Computed values

SrNi2Cu3 [P6/mmm] by LAK => unit cell volume 94.66 Å³, number of atoms in the cell 6
MgZn3Se4 [Amm2] by DFT-PBEsol => volume of the unit cell 391.3 Å³, number of atoms in the cell 16, volume per atom 24.46 Å³
Na3Sr4AgTe4F4 [P-42m] by r2SCAN+rVV10 => cell volume (Z = 1) 379.7 Å³, volume per atom 23.73 Å³
NiAg3Al3 [R3m] by PET-OMat-S (machine-learned potential) => volume of the unit cell (hexagonal axes) 335.2 Å³, number of atoms in the cell 21
LaKSeTe [R3m] by DFT-PBEsol => conventional cell volume (hexagonal axes, Z = 3) 412.5 Å³, volume per atom 34.37 Å³
Zr3Fe2Cu [P4/mmm] by MACE-MPA-0 (machine-learned potential) => unit cell volume 99.42 Å³, number of formula units Z 1
ZnIn2GeN4 [I-42m] by vdW-DF2 => volume of the conventional unit cell (Z = 2) 236.0 Å³
cubic perovskite cesium lead bromide by DFT (LDA) => volume of the conventional unit cell (Z = 1) 193.7 Å³, volume per atom 38.75 Å³
Li2SrTe2 [P-3m1] by DFT-HSE06 => unit cell volume (Z = 1) 143.6 Å³
Y5C3P [Cm] by DFT-r2SCAN => unit cell volume 371.7 Å³, number of formula units Z 2
TiAuZnGa [Pmmm] by DFT-HSE06 => unit-cell volume 63.06 Å³, number of atoms in the cell 4
C4H6N2Se2Ge [Pmmn] by HSE06+D3 => cell volume (Z = 2) 453.7 Å³, volume per atom 15.12 Å³
SnGeTe2 [R-3m] by DFT (LDA) => unit cell volume (hexagonal axes, 12 atoms) 335.4 Å³
CoNiCu4 [P4/mmm] by DFT-r2SCAN => unit cell volume (6 atoms) 66.98 Å³, volume per atom 11.16 Å³
TiNb3 [P4/mmm] by DFT-r2SCAN => cell volume 71.48 Å³, number of atoms in the cell 4
MgNi2Sb [Fm-3m] by DFT (LDA) => cell volume (16 atoms) 218.7 Å³, volume per atom 13.67 Å³